{"formula": "tetragonal Ga2SiTe", "sg": "I-42d", "xc": "HSE", "volume of the unit cell [Å³]": 415.8, "number of atoms in the cell": 16}
{"formula": "BaSrCaMoO6", "sg": "F-43m", "xc": "HSE", "volume of the unit cell [Å³]": 575.0, "number of atoms in the cell": 40, "volume per atom [Å³]": 14.38}
{"formula": "trigonal Ti2YScO6", "sg": "P3m1", "xc": "GGA-PBE", "volume of the unit cell [Å³]": 114.1, "number of formula units Z": 1}
{"formula": "Y3HfZn4", "sg": "P4/mmm", "xc": "r²SCAN", "volume of the unit cell (Z = 1) [Å³]": 169.8, "volume per atom [Å³]": 21.23}
{"formula": "monoclinic ZnHgTe2", "sg": "Cm", "xc": "MACE-MPA-0 (machine-learned potential)", "volume of the unit cell [Å³]": 795.6, "number of formula units Z": 6, "volume per atom [Å³]": 33.15}
{"formula": "rhombohedral Ga2B2N3Sb", "sg": "R3m", "xc": "vdW-DF2", "volume of the unit cell (hexagonal axes, Z = 3) [Å³]": 314.4}
{"formula": "tetragonal LaPd3Ga4", "sg": "P4/mmm", "xc": "r²SCAN", "volume of the unit cell (Z = 1) [Å³]": 151.1, "volume per atom [Å³]": 18.89}
{"formula": "monoclinic ordered Sn0.75Ge0.25S", "sg": "Pm", "xc": "DFT-LDA", "volume of the unit cell [Å³]": 176.8, "number of atoms in the cell": 8}
{"formula": "tetragonal GaSb (gallium antimonide)", "sg": "P4/mmm", "xc": "GGA-PBEsol", "volume of the unit cell [Å³]": 99.20, "number of atoms in the cell": 4, "volume per atom [Å³]": 24.80}
{"formula": "cubic Rh (rhodium)", "sg": "Fm-3m", "xc": "GGA-PBE", "volume of the unit cell [Å³]": 56.26, "number of atoms in the cell": 4}
{"formula": "monoclinic La2Ti2SiO9", "sg": "C2/m", "xc": "HSE", "volume of the unit cell (Z = 4) [Å³]": 695.6}
{"formula": "Sc2N", "sg": "P-3m1", "xc": "GGA-PBEsol", "volume of the unit cell (Z = 1) [Å³]": 47.36}
{"formula": "EuAgBi", "sg": "P63/mmc", "xc": "r2SCAN+rVV10", "volume of the unit cell (6 atoms) [Å³]": 166.5}
{"formula": "rhombohedral TiPd", "sg": "R-3m", "xc": "PET-MAD-S 1.6 (machine-learned potential)", "volume of the unit cell (hexagonal axes, 6 atoms) [Å³]": 93.02}
{"formula": "Hg4Zn4S3Te5", "sg": "P3m1", "xc": "Stillinger-Weber (force field)", "volume of the unit cell [Å³]": 433.9, "number of formula units Z": 1, "volume per atom [Å³]": 27.12}
{"formula": "cubic Ni2TiO4 (nickel orthotitanate)", "sg": "Fd-3m", "xc": "PET-OMat-S (machine-learned potential)", "volume of the unit cell (56 atoms) [Å³]": 595.5, "volume per atom [Å³]": 10.63}
{"formula": "marcasite-type FeP2", "sg": "Pnnm", "xc": "GGA-PBEsol", "volume of the unit cell (6 atoms) [Å³]": 73.69}
{"formula": "MgAu2F8", "sg": "P-1", "xc": "r²SCAN", "volume of the unit cell [Å³]": 168.4, "number of formula units Z": 1}
{"formula": "cubic Ba4Fe", "sg": "Pm-3m", "xc": "r²SCAN", "volume of the unit cell (Z = 1) [Å³]": 278.7}
{"formula": "Ag2Cu2TiTe4", "sg": "I-42m", "xc": "r²SCAN", "volume of the unit cell [Å³]": 479.1, "number of atoms in the cell": 18}
{"formula": "rhombohedral Bi2FeGaO6", "sg": "R3", "xc": "MACE-MPA-0 (machine-learned potential)", "volume of the unit cell (hexagonal axes, 30 atoms) [Å³]": 385.6}
{"formula": "orthorhombic RhCoCuNi", "sg": "Pmm2", "xc": "GGA-PBE", "volume of the unit cell (Z = 1) [Å³]": 48.83, "volume per atom [Å³]": 12.21}
{"formula": "monoclinic Mg2CdS2Te", "sg": "Cm", "xc": "GGA-PBEsol", "volume of the unit cell (12 atoms) [Å³]": 249.2}
{"formula": "rhombohedral Cd7STe6", "sg": "R-3m", "xc": "PET-OMAD-S (machine-learned potential)", "volume of the unit cell (hexagonal axes, 42 atoms) [Å³]": 1086}